Computed values

We ran GGA-PBEsol on half-Heusler MgPtSn and found that its compression modulus is 101 GPa. When Ba2AgAu in P3m1 is calculated with MACE-MPA-0 (machine-learned potential), the compression modulus is 11 GPa. We ran r²SCAN+rVV10 on C12H6F2N2O4Zn in Fdd2 and found that its compression modulus is 19 GPa. When Mo2O5 in C2/c is calculated with r²SCAN+U, the compression modulus is 57 GPa. We ran r²SCAN on CrMnIrGa in F-43m and found that its compression modulus is 166 GPa. When Zr6AgAl in I4/mmm is calculated with r²SCAN, the compression modulus is 96 GPa. We ran PET-OMAD-S+D3(BJ) (machine-learned potential) on CuInBr4 in I-4 and found that its compression modulus is 18 GPa. We ran r²SCAN on K3SrNb2Mo2O12 in C2/c and found that its compression modulus is 194 GPa. We ran r²SCAN on Zr2GaN in P63/mmc and found that its compression modulus is 156 GPa. When DyMn12 in I-4m2 is calculated with r²SCAN, the compression modulus is 67 GPa. We ran r²SCAN+U on Cs7Fe2O8 in P21/c and found that its compression modulus is 26 GPa. We ran DFT-LDA on pyrochlore La2Hf2O7 in Fd-3m and found that its compression modulus is 186 GPa. We ran r²SCAN on Sr2CrN3 in Cmcm and found that its compression modulus is 98 GPa. We ran r²SCAN on MgPtSi in Pnma and found that its compression modulus is 131 GPa. When post-perovskite CaPtO3 is calculated with GGA-PBEsol, the compression modulus is 165 GPa. When HfCr4Ga3 in P4/mmm is calculated with r²SCAN, the compression modulus is 102 GPa.